Fe2 Rh5 W1 in I4/mmm by DFT (r2SCAN) => energy above hull 70 meV/atom, cohesive energy 5.75 eV/atom, states at Fermi level 0.56 per eV per atom, unenhanced Sommerfeld coefficient 10.56 mJ/(mol K²), density 12.35 g/cm³, formation energy with spin-orbit coupling -0.183 eV/atom
CH2HgN5 in P2_1/c by r2SCAN+rVV10 => isochoric heat capacity (50 K) 33.3 J/(mol K), isochoric heat capacity (100 K) 57.6 J/(mol K), isochoric heat capacity (200 K) 85.5 J/(mol K), isochoric heat capacity (298 K) 108.0 J/(mol K), isochoric heat capacity (600 K) 158.4 J/(mol K), isochoric heat capacity (1000 K) 188.1 J/(mol K)
(10-11)-oriented Co2 Ni3 surface in R-3m, 8.4 Å thick by PBEsol+DMFT => electronic heat capacity coefficient γ 125.10 mJ/(mol K²)
Au1 Ni2 Pt3 in P4/mmm, at a pressure of 7.5 GPa by PBEsol+DMFT => electronic heat capacity coefficient γ 36.888 mJ/(mol K²)
Ag2 Ca1 Mg1 in R-3m by DFT (r2SCAN) => energy above hull 37 meV/atom, cohesive energy 2.61 eV/atom, states at Fermi level 0.46 per eV per atom, unenhanced Sommerfeld coefficient 4.36 mJ/(mol K²), density 5.09 g/cm³
C1 Co1 N2 in P6_3/mmc by PBEsol+DMFT => electronic heat capacity coefficient γ 4.688 mJ/(mol K²)
amorphous Zn56Ge30Sn14 oxide by r2SCAN+rVV10 (remark: a learned potential made the glass) => vibrational entropy at 300 K 2.55 k_B per atom, zero-point energy 67.2 meV/atom
VW2Ir3 in Pmmm by DFT (r2SCAN) => energy above hull 25 meV/atom, cohesive energy 7.37 eV/atom, states at Fermi level 0.57 per eV per atom, unenhanced Sommerfeld coefficient 8.04 mJ/(mol K²), density 18.99 g/cm³, formation energy with spin-orbit coupling -0.369 eV/atom
MgZr3Co2 in P4/mmm, (101) surface, 5.9 Å film by PBEsol+DMFT => electronic heat capacity coefficient γ 17.280 mJ/(mol K²)
Ga1 Mg3 Sn2 in Cmmm by DFT (r2SCAN) => energy above hull 119 meV/atom, cohesive energy 2.50 eV/atom, states at Fermi level 0.33 per eV per atom, unenhanced Sommerfeld coefficient 4.74 mJ/(mol K²), density 4.81 g/cm³, formation energy with spin-orbit coupling -0.082 eV/atom
Ta5S8 in P312 by r2SCAN+rVV10 => energy above hull 20 meV/atom, cohesive energy 6.34 eV/atom, states at Fermi level 0.25 per eV per atom, unenhanced Sommerfeld coefficient 7.7 mJ/(mol K²), density 8.17 g/cm³, formation energy with spin-orbit coupling -1.233 eV/atom
Pt1 Te6 V2 in C2/m by PBEsol+DMFT => electronic heat capacity coefficient γ 30.051 mJ/(mol K²)
Fe6 Ta1 Ti5 in Cmmm by DFT (r2SCAN) => energy above hull 20 meV/atom, cohesive energy 5.14 eV/atom, states at Fermi level 0.50 per eV per atom, unenhanced Sommerfeld coefficient 14.2 mJ/(mol K²), density 7.95 g/cm³, formation energy with spin-orbit coupling -0.191 eV/atom
Au1 In1 La1 Mg1 in F-43m by DFT (r2SCAN) => energy above hull 98 meV/atom, cohesive energy 3.47 eV/atom, states at Fermi level 0.37 per eV per atom, unenhanced Sommerfeld coefficient 3.52 mJ/(mol K²), density 8.03 g/cm³, formation energy with spin-orbit coupling -0.609 eV/atom
amorphous La44Ti26Ca24W6 by DFT (r2SCAN) (remark: a learned potential made the glass; the alloy has partly unmixed) => states at Fermi level 1.2 per eV per atom, bare Sommerfeld coefficient 3.5 ×10⁻⁴ k_B/K per atom
Ag1 Ca1 Si1 in Imm2 by DFT (r2SCAN) => energy above hull 1 meV/atom, cohesive energy 3.65 eV/atom, states at Fermi level 0.26 per eV per atom, unenhanced Sommerfeld coefficient 1.83 mJ/(mol K²), density 4.75 g/cm³
Mg1 Te1 in Fm-3m by DFT (PBEsol) => mean linear thermal expansion coefficient at 300 K 18.52 10⁻⁶/K, mean Grüneisen parameter at 300 K 1.811, heat capacity at constant pressure at 300 K 49.40 J/(mol K), entropy at 298.15 K 78.98 J/(mol K); vs experiment: Mg1 Te1 (hexagonal, P63mc): standard entropy 74.5 J/(mol K) (298 K)
P2 Sc1 Ti1 in I4_1/amd by PBEsol+DMFT => electronic heat capacity coefficient γ 5.548 mJ/(mol K²)
BaSb2S4 in P21/c by r2SCAN+rVV10 => isochoric heat capacity (50 K) 63.0 J/(mol K), isochoric heat capacity (100 K) 113.4 J/(mol K), isochoric heat capacity (200 K) 151.9 J/(mol K), isochoric heat capacity (298 K) 163.8 J/(mol K), isochoric heat capacity (600 K) 171.5 J/(mol K), isochoric heat capacity (1000 K) 173.6 J/(mol K)
C1 Fe2 Mo4 in Fd-3m by DFT (r2SCAN) => energy above hull 83 meV/atom, cohesive energy 5.61 eV/atom, states at Fermi level 0.66 per eV per atom, unenhanced Sommerfeld coefficient 10.92 mJ/(mol K²), density 9.24 g/cm³
Ba1 Ca3 Rh1 in Pm-3m by DFT (r2SCAN) => energy above hull 20 meV/atom, cohesive energy 2.97 eV/atom, states at Fermi level 0.52 per eV per atom, unenhanced Sommerfeld coefficient 6.15 mJ/(mol K²), density 3.24 g/cm³
Pd2 Sr1 Zr1 in P4/mmm, (001)-plane biaxial strain: -1% by PBEsol+DMFT => electronic heat capacity coefficient γ 5.740 mJ/(mol K²)
S1 Se1 Te2 Ti2 in Pm, lattice fixed to that of Hf2SSeTe2 by PBEsol+DMFT => electronic heat capacity coefficient γ 1.770 mJ/(mol K²)
Sc3Au in Pnma by PET-MAD, by thermodynamic integration => melting point by a universal potential 1191 K, heat of fusion by a universal potential 46.0 kJ/mol, change of volume on melting by a universal potential 2.6 %
Ag5 Ni1 in Cmmm by PBEsol+DMFT => electronic heat capacity coefficient γ 10.188 mJ/(mol K²)
Au1 Co1 Pd4 in Pmmm by DFT (r2SCAN) => energy above hull 30 meV/atom, cohesive energy 4.11 eV/atom, states at Fermi level 0.67 per eV per atom, unenhanced Sommerfeld coefficient 9.48 mJ/(mol K²), density 12.65 g/cm³, formation energy with spin-orbit coupling -0.026 eV/atom
Co3 Pd1 Pt12 in P4/mmm by DFT (r2SCAN) => energy above hull 0.0 meV/atom, cohesive energy 5.52 eV/atom, states at Fermi level 0.87 per eV per atom, unenhanced Sommerfeld coefficient 32.8 mJ/(mol K²), density 18.58 g/cm³, formation energy with spin-orbit coupling -0.104 eV/atom
Al1 Hf1 Ti1 Zn1 in P4mm by DFT (r2SCAN) => energy above hull 78 meV/atom, cohesive energy 4.33 eV/atom, states at Fermi level 0.57 per eV per atom, unenhanced Sommerfeld coefficient 5.36 mJ/(mol K²), density 7.78 g/cm³, formation energy with spin-orbit coupling -0.303 eV/atom
chalcopyrite CuInS2 in I-42d by PET-OMAD-S (machine-learned potential) => mean linear thermal expansion coefficient at 300 K 5.316 10⁻⁶/K, mean Grüneisen parameter at 300 K 0.630, heat capacity at constant pressure at 300 K 92.00 J/(mol K), entropy at 298.15 K 136.56 J/(mol K)
W in Pm-3n by DFT (PBEsol) => lowest optical phonon at the zone centre (negative if imaginary) 99.89 cm⁻¹, mean linear thermal expansion coefficient at 300 K 4.311 10⁻⁶/K, mean Grüneisen parameter at 300 K 1.661, heat capacity at constant pressure at 300 K 24.19 J/(mol K), entropy at 298.15 K 34.04 J/(mol K); vs experiment: W (Im-3m): linear thermal expansion coefficient 4.4 10⁻⁶/K (293 to 373 K, wire); W (bcc, Im-3m): Grüneisen parameter 1.62 (298 K, from expansion, compressibility and heat capacity), heat capacity 24.27 J/(mol K) (293 K), standard entropy 33.5 J/(mol K) (298 K)
Ru4 Sc3 W1 in R-3m by DFT (r2SCAN) => energy above hull 0.0 meV/atom, cohesive energy 6.20 eV/atom, states at Fermi level 0.28 per eV per atom, unenhanced Sommerfeld coefficient 5.20 mJ/(mol K²), density 9.47 g/cm³, formation energy with spin-orbit coupling -0.540 eV/atom
Ca1 P2 Pd2 Pu1 in P-3m1 by DFT (r2SCAN) => energy above hull 0.0 meV/atom, cohesive energy 4.56 eV/atom, states at Fermi level 0.71 per eV per atom, unenhanced Sommerfeld coefficient 10.08 mJ/(mol K²), density 7.94 g/cm³, formation energy with spin-orbit coupling -1.177 eV/atom